Calculations on Cu₈P [No. 139] with DFT-r2SCAN yield a bulk modulus K of 158 GPa.

Calculations on K₂AgPbF₆ [No. 14] with DFT-HSE06 yield a calculated electronic band gap of 0.00 eV.

Calculations on Mg₄Au₃Bi [No. 166] with DFT-r2SCAN yield an elastic tensor component C11 of 119 GPa, an elastic tensor component C12 of 56.6 GPa, an elastic tensor component C13 of 41.0 GPa, an elastic tensor component C33 of 79.8 GPa, an elastic tensor component C44 of 14.6 GPa and an elastic tensor component C14 of -11.9 GPa.

With DFT-r2SCAN, we obtain for AuRhSnSe₃ [No. 63] an interband ε_2 at 3 eV of 14 and an interband ε_2 at 5 eV of 6.9.

Calculations on Cs₇Ca₂H₁₁ [No. 139] with r2SCAN+U ΔSCF, scaled to measurement yield an estimated position of the lowest-energy 4f–5d absorption of trivalent cerium of 2.21 eV.

Calculations on Ti2ZrSe2Te4 [P3m1] (+1.6% biaxial strain in the (0001) plane) with DFT-PBEsol yield a density of electronic states g(E) within roughly 0.2 eV on either side of the Fermi level of 0.737 states/eV per atom.

With r2SCAN+DMFT at 600 K with a fixed double counting, paramagnetic, we obtain for Ti₅Mn₂Pd₃ [No. 166] (double counting: fixed, bands: r2scan, kelvin: 600) a paramagnetic DMFT band gap of 0.0 eV, an effective mass enhancement from dynamical mean-field theory of 1.20, a largest long-time local moment (z component, paramagnetic DMFT) of 0.18 μ_B and a maximum DMFT instantaneous local moment √⟨m_z²⟩ of 1.85 μ_B.

Calculations on La₄GaSe₂S [No. 10] with r2SCAN+rVV10 yield a ρλ figure of merit along the worst transport axis of 30.1 ×10⁻¹⁶ Ω m².

With DFT-r2SCAN, we obtain for CuAlTiS₄ [No. 74] (at 300 K) a percentage ratio of third-order to harmonic forces under classical thermal sampling of 20, a four-phonon scattering as a percentage of all scattering of heat-carrying phonons of 11 and a percent of lattice heat conduction due to interband phonon tunneling of 8.

With r2SCAN+rVV10 shifted to the HSE06 gap, we obtain for Ca6P2NBr3 [C2/m] an index of refraction at 589 nm for light polarized perpendicular to the ab-plane of 2.36, a n (E ∥ b, λ = 589 nm) of 2.44 and a refractive index along the a axis at 589 nm of 2.44.

Calculations on a (111)-oriented surface of orthorhombic ZnSb [No. 61] with DFT-r2SCAN yield a surface energy per unit area of 0.40 J m-2.

Calculations on a-Hf₀.₅La₀.₅O₁.₂₇N₀.₃₂ on InSb with dielectric-dependent PBE0 (remark: a learned potential made the glass; this method failed its lab check) yield a calculated energy gap of the insulator of 4.425 eV.

Calculations on Pb₃O₂I₂ [No. 62] with r2SCAN+rVV10 yield an electron DOS effective mass of 0.91 mₑ, an effective density of states in the conduction band at 300 K of 2.2e+19 cm^-3, a splitting between the lowest and second-lowest conduction bands of 0.00 eV, a valence-band hole effective mass of 1.6 mₑ, a density-of-states mass m_d* for holes of 2.5 mₑ and an effective valence band density of states (300 K) of 1e+20 cm^-3.

Calculations on VFe₄Pt₅ [No. 123] with r2SCAN + spin-orbit coupling yield a magnetic anisotropy energy density of 7.08 MJ/m³.

Calculations on Co on Zn's site in Zn4Te3Se [P-43m] with r2SCAN+rVV10 with HSE06 band edges yield a zero-phonon line (ZPL) for hole capture at q = -1 of 1.40 eV, a reorganization energy for hole capture by the q = -1 defect of 0.15 eV, an average phonon energy for hole capture in charge state -1 of 18 meV, a lower limit of the Huang-Rhys parameter for hole capture at q = -1 of 8.3, a classical NMP hole-capture barrier (initial charge state -1) of 2.63 eV and a PL band maximum ħω_max for radiative capture of a VBM hole in charge state -1 of 1.26 eV.

Calculations on MoNi3 [Pmmn] with G0W0@r2SCAN yield an inelastic lifetime τ of 2 eV electrons in the G0W0 approximation of 4.4 fs, an electron IMFP at 2 eV (G0W0) of 1.8 nm, an electron IMFP at 5 eV (G0W0) of 1.4 nm, a τ_h at 2 eV (G₀W₀) of 3.8 fs and a hole IMFP at 2 eV (G0W0) of 0.6 nm.

Calculations on Sr3CaSn2O8 [Pm] with DFT-r2SCAN yield an avg. distance from Ca to its 7 NNs of 2.478 angstrom and an avg. distance from Sr to its 7 NNs of 2.565 angstrom.

Calculations on NaInGe₂Cl₆ [No. 15] with r2SCAN+rVV10 yield a minimum Ge–Cl interatomic distance of 2.32 angstrom, a minimum Na–Cl interatomic distance of 2.82 angstrom and a minimum In–Cl interatomic distance of 3.15 angstrom.

Calculations on HfTi3Si2C6 [P3m1] with DFT-r2SCAN yield an a-axis length of 3.286 angstrom, a lattice parameter c of 16.18 angstrom, a crystallographic density D_x of 4.941 g/cm3 and a mean nearest-neighbour distance of 1.972 angstrom.

Calculations on Y₃Au₄Al₄ [No. 71] with DFT-r2SCAN yield an interband ε_2 at 0.5 eV of 54, an interband ε_2 at 0.75 eV of 34, an interband ε_2 at 1 eV of 27, an interband ε_2 at 1.25 eV of 19, an interband ε_2 at 1.5 eV of 19 and an interband ε_2 at 2 eV of 17.

With r2SCAN+rVV10, we obtain for LiCePo2 [R-3m] a formation enthalpy of -1.25 eV atom⁻¹.

Calculations on Sc₈Co₂In [No. 12] with DFT-r2SCAN yield a formation enthalpy of -0.16 eV atom⁻¹.

Calculations on a (112)-oriented surface of GaVO₄ [No. 82] (terminated by O over 2 O, from the bulk band edges) with DFT-r2SCAN yield a surface electron affinity χ of 5.20 eV.

Calculations on Ag₅Co₃F₁₂ [No. 189] with DFT-HSE06 yield a calculated E_g (one spin channel) of 3.30 eV.

Calculations on Ta₃Ru₄Zn [No. 47] with DFT-r2SCAN yield a calculated band gap with SOC of 0.00 eV.

Calculations on Sr2Mn2OSe2F2 [I4/mmm] with r2SCAN shifted to the HSE06 gap yield a long-wavelength index of refraction of 2.13, an ε_∞ of 4.53, a refractive index at 589 nm of 2.21, an optical anisotropy Δn in the long-wavelength limit of 0.092, a Δn(589 nm) of 0.123 and a V-number of 17.

Calculations on YbAs₂O₆ [No. 162] with DFT-r2SCAN yield a formation enthalpy of -1.91 eV atom⁻¹.

Calculations on Sc₆MoAs₂ [No. 189] with DFT-r2SCAN yield an average Bader volume per Sc atom of 13.1 Å3, an average Bader volume per Mo atom of 42.3 Å3 and an average Bader volume per As atom of 32.5 Å3.

Calculations on Pnma Ni2Si(001) on Ia-3d Gd3Ga5O12(110) with r2SCAN+rVV10 yield a shortest film–substrate distance of 1.62 angstrom and a dipole potential step across the interface of 2.08 eV.

With HISS, we obtain for In₂Ga₃P₃TeSe₂ [No. 25] a mean atomic volume of 24.9 Å³/atom.

With DFT-r2SCAN, we obtain for a (110)-oriented surface of RhCo [No. 141] (7.7 Å film) a total magnetic moment per atom of 1.58 Bohr magnetons per atom.

Calculations on Tl₃Bi₂InTe₆ [No. 12] with r2SCAN+rVV10 yield an average Bader volume per Tl atom of 31.6 Å3, an average Bader volume per Bi atom of 27.0 Å3, an average Bader volume per In atom of 20.3 Å3 and an average Bader volume per Te atom of 39.5 Å3.